Formula	Space group	Method	Remark	Total magnetic moment [μB/formula unit]
CaC2-type KO₂	-	DFT (r2SCAN)	-	0.1
trigonal O₂Sn	P-3m1	r2SCAN+rVV10	-	0.00
tetragonal AgCoTi₄	P4/mmm	r2SCAN+rVV10	-	0.53
LaYbO3	Pnma	DFT (r2SCAN)	-	1.0
L12 FePd₃	-	PBE+D3	-	4.3
rhombohedral HgIn₄MgSe₈	R3m	r2SCAN+rVV10	-	0.00
hexagonal HfRe₂	P6₃/mmc	DFT (r2SCAN)	-	0.00
Na2Be(N3)N	Aea2	DFT (r2SCAN)	-	0.00
Sm2(CN2)3	C2/m	DFT (r2SCAN)	4f moments left out	0.00
Y3ZrCr6Mn2Al6C6	Cm	DFT (r2SCAN)	-	2.06
hexagonal InScZn	P6₃/mmc	DFT (r2SCAN)	-	0.00
tetragonal Fe₄MnV₅	P4/mmm	WC	another spin order may be lower	3.30
cadmoindite (CdIn₂S₄)	-	DFT (r2SCAN)	-	0.00
Tl2MnSnBr6	R-3	DFT (PBEsol)	another spin order may be lower	5.0
tetragonal CMn₂NiZn	P4/mmm	vdW-DF2	other calculations of this phase find no net moment	4.20
tetragonal Cl₂Fe	I-42d	r2SCAN+U+rVV10	-	0.00